DFT results

| Crystal | Space group | Theory | Total magnetic moment per formula unit [μB] |
|---|---|---|---|
| CaCuP | F-43m, No. 216 | r²SCAN | 0.00 |
| Ir3Co | I4/mmm | r²SCAN | 2.64 |